First-principles data

Crystal & Symmetry & Method & Result \\
\hline
LaPdBi & #216 & BLYP & volume of the conventional unit cell (12 atoms) 358.3 Å³ \\
Mg2ScWO6 & C2/m & DFT-HSE06 & volume of the unit cell (Z = 2) 219.9 Å³ \\